{"compound": "GeO2", "space_group": "Ama2", "method": "r2SCAN meta-GGA", "bulk modulus [GPa]": 31, "measured": "GeO2 (rutile type, P42/mnm): bulk modulus = 265 GPa (K' fixed at 4, high-pressure X-ray diffraction)"}
{"compound": "orthorhombic Fe2ScSi2", "space_group": "Pbcm", "method": "r2SCAN meta-GGA", "bulk modulus [GPa]": 147}